First-principles data

Within r2SCAN+rVV10, monolayer PtSe$_2$ on a Pd (100) electrode is found to have an unrelaxed work of adhesion of 1.827 J/m2, an interfacial separation d$_{int}$ of 2.146 Å, a contact work function of 5.166 eV and an E$_{vac}$(with sheet) − E$_{vac}$(without sheet) of -0.077 eV. monolayer WSSe (Se side down) on TiC(100) was studied in r2SCAN+rVV10, where its unrelaxed work of adhesion equals 0.424 J/m2, its interfacial separation d$_{int}$ equals 3.276 Å, its contact work function equals 4.682 eV and its E$_{vac}$(with sheet) − E$_{vac}$(without sheet) equals 0.527 eV. Within r2SCAN+rVV10, monolayer MoTe$_2$ on a VN (100) electrode is found to have an unrelaxed work of adhesion of 0.528 J/m2, an interfacial separation d$_{int}$ of 3.225 Å, a contact work function of 3.786 eV and an E$_{vac}$(with sheet) − E$_{vac}$(without sheet) of 0.259 eV. monolayer WSSe (Se side down) on a NbSe$_2$ electrode was studied in r2SCAN+rVV10, where its unrelaxed work of adhesion equals 0.311 J/m2, its interfacial separation d$_{int}$ equals 3.44 Å, its contact work function equals 5.75 eV and its E$_{vac}$(with sheet) − E$_{vac}$(without sheet) equals 0.200 eV. Within r2SCAN+rVV10, monolayer SnS on TiS2 is found to have an unrelaxed work of adhesion of 0.406 J/m2, an interfacial separation d$_{int}$ of 2.96 Å, a contact work function of 5.92 eV and an E$_{vac}$(with sheet) − E$_{vac}$(without sheet) of -0.949 eV. Within r2SCAN+rVV10, monolayer SnS on a 1T-TaSe$_2$ electrode is found to have an unrelaxed work of adhesion of 0.382 J/m2, an interfacial separation d$_{int}$ of 3.067 Å and a contact work function of 4.827 eV. monolayer ZrS$_2$ on a PdTe$_2$ electrode was studied in r2SCAN+rVV10, where its unrelaxed work of adhesion equals 0.271 J/m2, its interfacial separation d$_{int}$ equals 3.31 Å, its contact work function equals 4.79 eV and its E$_{vac}$(with sheet) − E$_{vac}$(without sheet) equals 0.555 eV. Within r2SCAN+rVV10, monolayer SnS on a NbS$_2$ electrode is found to have an unrelaxed work of adhesion of 0.483 J/m2, an interfacial separation d$_{int}$ of 2.85 Å, a contact work function of 6.28 eV and an E$_{vac}$(with sheet) − E$_{vac}$(without sheet) of -1.29 eV. Within r2SCAN+rVV10, monolayer GaS on a W (110) electrode is found to have an unrelaxed work of adhesion of 1.150 J/m2, an interfacial separation d$_{int}$ of 2.377 Å, a contact work function of 5.042 eV and an E$_{vac}$(with sheet) − E$_{vac}$(without sheet) of -0.781 eV. monolayer SnS on Sc(0001) was studied in r2SCAN+rVV10 (remark: the sheet didn't stay whole), where its unrelaxed work of adhesion equals 4.96 J/m2, its contact work function equals 3.72 eV and its E$_{vac}$(with sheet) − E$_{vac}$(without sheet) equals 0.424 eV. monolayer SnSe2 on WSi2(110) was studied in r2SCAN+rVV10 (remark: the sheet didn't stay whole), where its unrelaxed work of adhesion equals 1.594 J/m2, its interfacial separation d$_{int}$ equals 2.456 Å, its contact work function equals 4.279 eV and its E$_{vac}$(with sheet) − E$_{vac}$(without sheet) equals 0.559 eV. Within r2SCAN+rVV10, monolayer HfSe$_2$ on a Ti$_3$C$_2$Cl$_2$ electrode is found to have an unrelaxed work of adhesion of 0.243 J/m2, an interfacial separation d$_{int}$ of 3.39 Å, a contact work function of 4.53 eV and an E$_{vac}$(with sheet) − E$_{vac}$(without sheet) of 0.475 eV. Within r2SCAN+rVV10, monolayer Bi$_2$Te$_3$ on a TiN (100) electrode is found to have an unrelaxed work of adhesion of 0.640 J/m2, an interfacial separation d$_{int}$ of 3.078 Å, a contact work function of 2.877 eV and an E$_{vac}$(with sheet) − E$_{vac}$(without sheet) of 1.197 eV. Within r2SCAN+rVV10, monolayer HfSe$_2$ on a TiSe$_2$ electrode is found to have an unrelaxed work of adhesion of 0.250 J/m2, an interfacial separation d$_{int}$ of 3.399 Å, a contact work function of 5.512 eV and an E$_{vac}$(with sheet) − E$_{vac}$(without sheet) of -0.067 eV. monolayer SnSe on a Mg (10-10) electrode was studied in r2SCAN+rVV10, where its unrelaxed work of adhesion equals 0.778 J/m2, its interfacial separation d$_{int}$ equals 2.43 Å, its contact work function equals 3.71 eV and its E$_{vac}$(with sheet) − E$_{vac}$(without sheet) equals 0.173 eV. Within r2SCAN+rVV10, monolayer MoS$_2$ on a Nb (100) electrode (remark: the sheet didn't stay whole) is found to have an unrelaxed work of adhesion of 3.126 J/m2, an interfacial separation d$_{int}$ of 2.048 Å, a contact work function of 3.652 eV and an E$_{vac}$(with sheet) − E$_{vac}$(without sheet) of 1.293 eV. monolayer MoSSe (Se side down) on Ni(100) was studied in r2SCAN+rVV10, where its unrelaxed work of adhesion equals 1.44 J/m2, its interfacial separation d$_{int}$ equals 2.17 Å, its contact work function equals 5.05 eV and its E$_{vac}$(with sheet) − E$_{vac}$(without sheet) equals 0.192 eV. Within r2SCAN+rVV10, monolayer InSe on a Cu$_3$Au (111) electrode is found to have an unrelaxed work of adhesion of 0.667 J/m2, an interfacial separation d$_{int}$ of 2.532 Å, a contact work function of 4.955 eV and an E$_{vac}$(with sheet) − E$_{vac}$(without sheet) of -0.539 eV. Within r2SCAN+rVV10, monolayer MoSe$_2$ on an In (001) electrode is found to have an unrelaxed work of adhesion of 0.413 J/m2, an interfacial separation d$_{int}$ of 3.243 Å, a contact work function of 4.064 eV and an E$_{vac}$(with sheet) − E$_{vac}$(without sheet) of 0.302 eV. Within r2SCAN+rVV10, monolayer ZrSe2 on Ti(10-10) (remark: the sheet didn't stay whole) is found to have an unrelaxed work of adhesion of 2.99 J/m2, an interfacial separation d$_{int}$ of 1.61 Å, a contact work function of 4.01 eV and an E$_{vac}$(with sheet) − E$_{vac}$(without sheet) of 1.10 eV. monolayer ZrS$_3$ on a ZrN (100) electrode was studied in r2SCAN+rVV10 (remark: the sheet didn't stay whole), where its unrelaxed work of adhesion equals 3.046 J/m2, its interfacial separation d$_{int}$ equals 2.637 Å, its contact work function equals 2.223 eV and its E$_{vac}$(with sheet) − E$_{vac}$(without sheet) equals 2.782 eV. Within r2SCAN+rVV10, monolayer ZrSe$_3$ on a Ta$_2$Se electrode is found to have an unrelaxed work of adhesion of 0.424 J/m2, an interfacial separation d$_{int}$ of 3.27 Å, a contact work function of 3.75 eV and an E$_{vac}$(with sheet) − E$_{vac}$(without sheet) of 1.41 eV. monolayer PtTe$_2$ on a Ti$_2$CCl$_2$ electrode was studied in r2SCAN+rVV10, where its unrelaxed work of adhesion equals 0.228 J/m2, its interfacial separation d$_{int}$ equals 3.59 Å, its contact work function equals 4.79 eV and its E$_{vac}$(with sheet) − E$_{vac}$(without sheet) equals 0.0343 eV. Within r2SCAN+rVV10, monolayer GaSe on Mg(0001) is found to have an unrelaxed work of adhesion of 0.218 J/m2, an interfacial separation d$_{int}$ of 3.575 Å, a contact work function of 3.893 eV and an E$_{vac}$(with sheet) − E$_{vac}$(without sheet) of 0.022 eV.